Computed values

At the DFT-r2SCAN level, LaAu3Sc4O12 (Im-3, no. 204) shows a square root of the per-axis mean-square displacement (MSD) of La at 298 K of 0.069 Å, a square root of the per-axis mean-square displacement (MSD) of Au at 298 K of 0.057 Å, a square root of the per-axis mean-square displacement (MSD) of Sc at 298 K of 0.065 Å and a square root of the per-axis mean-square displacement (MSD) of O at 298 K of 0.074 Å.
At the r²SCAN+rVV10 level, Ba4Fe2S4I5 (I4/m, no. 87) shows a square root of the per-axis mean-square displacement (MSD) of Ba at 298 K of 0.120 Å, a square root of the per-axis mean-square displacement (MSD) of Fe at 298 K of 0.100 Å, a square root of the per-axis mean-square displacement (MSD) of S at 298 K of 0.109 Å and a square root of the per-axis mean-square displacement (MSD) of I at 298 K of 0.136 Å.
According to DFT-r2SCAN, cubic Mg2Si has a square root of the per-axis mean-square displacement (MSD) of Mg at 298 K of 0.097 Å and a square root of the per-axis mean-square displacement (MSD) of Si at 298 K of 0.082 Å.
At the r²SCAN+U level, NiRhTaO6 (P42nm, no. 102) shows a square root of the per-axis mean-square displacement (MSD) of Ni at 298 K of 0.063 Å, a square root of the per-axis mean-square displacement (MSD) of Rh at 298 K of 0.057 Å, a square root of the per-axis mean-square displacement (MSD) of Ta at 298 K of 0.071 Å and a square root of the per-axis mean-square displacement (MSD) of O at 298 K of 0.074 Å.
According to r²SCAN+rVV10, Mg2Al2Se3S2 (P-3m1) has a square root of the per-axis mean-square displacement (MSD) of Mg at 298 K of 0.110 Å, a square root of the per-axis mean-square displacement (MSD) of Al at 298 K of 0.100 Å, a square root of the per-axis mean-square displacement (MSD) of Se at 298 K of 0.097 Å and a square root of the per-axis mean-square displacement (MSD) of S at 298 K of 0.104 Å.
At the DFT-r2SCAN level, PdSbSe (P213, no. 198) shows a square root of the per-axis mean-square displacement (MSD) of Pd at 298 K of 0.084 Å, a square root of the per-axis mean-square displacement (MSD) of Sb at 298 K of 0.086 Å and a square root of the per-axis mean-square displacement (MSD) of Se at 298 K of 0.089 Å.
According to DFT-r2SCAN, Ta2C (Pbcn, no. 60) has a square root of the per-axis mean-square displacement (MSD) of Ta at 298 K of 0.049 Å and a square root of the per-axis mean-square displacement (MSD) of C at 298 K of 0.058 Å.
According to DFT-r2SCAN, calciborite (CaB2O4) (Pccn, no. 56) has a square root of the per-axis mean-square displacement (MSD) of Ca at 298 K of 0.075 Å, a square root of the per-axis mean-square displacement (MSD) of B at 298 K of 0.073 Å and a square root of the per-axis mean-square displacement (MSD) of O at 298 K of 0.085 Å.